Computed values

Q: What does r2SCAN meta-GGA give for orthorhombic InZn10Ca (Pmmm, No. 47)?
A: The cell volume is 203.9 Å³, the number of formula units Z is 1 and the volume per atom is 16.99 Å³.

Task: estimate the GGA-PBEsol result for tetragonal Cu2La4O (I4/mmm, No. 139).
Answer: volume of the unit cell 343.2 Å³ and number of formula units Z 2

Task: estimate the MACE-MPA-0 (machine-learned potential) result for L12 Pt3Ni.
Answer: unit cell volume (4 atoms) 58.49 Å³

Task: estimate the r2SCAN meta-GGA result for trigonal Ta3C2S2 (P-3m1, No. 164).
Answer: cell volume V 102.8 Å³ and number of formula units Z 1

Task: estimate the r2SCAN meta-GGA result for tetragonal Fe4ErP2 (P42/mnm, No. 136).
Answer: unit-cell volume (Z = 2) 191.1 Å³

Task: estimate the GGA-PBE result for triclinic Mn3Li2Si2O8 (P1, No. 1).
Answer: conventional cell volume (15 atoms) 184.2 Å³ and volume per atom 12.28 Å³

Q: What does PET-OMat-S (machine-learned potential) give for tetragonal InAg2Gd2 (P4/mbm, No. 127)?
A: The unit cell volume (10 atoms) is 252.5 Å³ and the volume per atom is 25.25 Å³.

Q: What does r2SCAN meta-GGA give for AgCdF4 (I4/mcm)?
A: The volume of the conventional unit cell (24 atoms) is 320.4 Å³.

Q: What does r2SCAN meta-GGA give for cubic ZnLi2Si (F-43m, No. 216)?
A: The unit cell volume is 216.2 Å³ and the number of formula units Z is 4.

Task: estimate the SevenNet-0 (machine-learned potential) result for tetragonal In2Ni (P4/mmm, No. 123).
Answer: unit cell volume 60.00 Å³ and number of atoms in the cell 3

Task: estimate the r²SCAN-L result for rhombohedral Al2CuBa (R-3m, No. 166).
Answer: cell volume (hexagonal axes, 12 atoms) 295.1 Å³ and volume per atom 24.59 Å³

Task: estimate the r2SCAN meta-GGA result for tetragonal Zr4N5 (I4/m, No. 87).
Answer: volume of the unit cell (Z = 2) 235.3 Å³

Task: estimate the GGA-PBE result for trigonal BiSnCuAu (P3m1, No. 156).
Answer: volume of the conventional unit cell 91.94 Å³ and number of formula units Z 1

Q: What does r2SCAN meta-GGA give for monoclinic RbAmN3H6 (C2/c, No. 15)?
A: The volume of the unit cell is 570.7 Å³ and the number of atoms in the cell is 44.

Task: estimate the r²SCAN+rVV10 result for orthorhombic PbCs2Br3F (Immm, No. 71).
Answer: unit cell volume (14 atoms) 524.3 Å³

Task: estimate the PET-OMat-S (machine-learned potential) result for orthorhombic NiPtFeMn (Pmmm, No. 47).
Answer: unit cell volume (Z = 1) 47.66 Å³ and volume per atom 11.92 Å³

Task: estimate the GGA-PBEsol result for orthorhombic Co6Mn5Si (Immm, No. 71).
Answer: unit cell volume 263.4 Å³ and number of atoms in the cell 24

Q: What does r²SCAN+rVV10 give for orthorhombic TcKN2 (Cmce, No. 64)?
A: The cell volume (Z = 8) is 569.6 Å³ and the volume per atom is 17.80 Å³.

Task: estimate the GGA-PBEsol result for monoclinic AlAuFe3B7 (Pm, No. 6).
Answer: conventional cell volume 110.7 Å³, number of atoms in the cell 12 and volume per atom 9.224 Å³

Q: What does r²SCAN+U+rVV10 give for monoclinic CrS2O8 (C2/m, No. 12)?
A: The unit-cell volume is 271.5 Å³, the number of atoms in the cell is 22 and the volume per atom is 12.34 Å³.

Task: estimate the r2SCAN meta-GGA result for rhombohedral Ti3La4O12 (R-3, No. 148).
Answer: unit cell volume (hexagonal axes, 57 atoms) 702.8 Å³ and volume per atom 12.33 Å³

Task: estimate the r²SCAN+rVV10 result for C7H9CuMo3N5O10 (P21/m).
Answer: unit-cell volume 746.9 Å³, number of atoms in the cell 70 and volume per atom 10.67 Å³

Task: estimate the HSE06 hybrid DFT result for tetragonal AgRaSH (P4/nmm, No. 129).
Answer: unit cell volume 179.1 Å³ and number of formula units Z 2

Q: What does GGA-PBEsol give for monoclinic Hg2Mg3STe4 (Cm, No. 8)?
A: The volume of the conventional unit cell is 634.3 Å³ and the number of formula units Z is 2.

Q: What does r²SCAN+rVV10 give for BiAl2Se4 (P4/nnc)?
A: The volume of the conventional unit cell is 755.7 Å³ and the number of formula units Z is 4.

Task: estimate the r²SCAN+rVV10 result for Tl3AtBr2 (Immm).
Answer: cell volume V 463.7 Å³ and number of formula units Z 2

Task: estimate the MACE-MPA-0+D3(BJ) (machine-learned potential) result for CdI2-type SiS2.
Answer: volume of the unit cell 54.39 Å³ and number of formula units Z 1

Task: estimate the MS2 result for rhombohedral WTiAgNaO6 (R3, No. 146).
Answer: volume of the unit cell (hexagonal axes) 343.2 Å³ and number of formula units Z 3

Q: What does SCAN give for cubic BiNaLi2 (Fm-3m, No. 225)?
A: The unit cell volume is 335.1 Å³ and the number of atoms in the cell is 16.

Task: estimate the MACE-MPA-0 (machine-learned potential) result for tetragonal Pt2Co (I4/mmm, No. 139).
Answer: cell volume (6 atoms) 85.75 Å³

Q: What does r²SCAN+rVV10 give for Pu2Al3Ge3 (Pmmm)?
A: The unit cell volume (Z = 1) is 149.4 Å³.

Q: What does r²SCAN+U give for cubic CrLiK2F6 (Fm-3m, No. 225)?
A: The unit cell volume is 500.8 Å³ and the number of formula units Z is 4.